First-principles data

Crystal	Space group	Functional	Computed least direct gap [eV]
CaAl2Se4	Cccm	HSE	3.99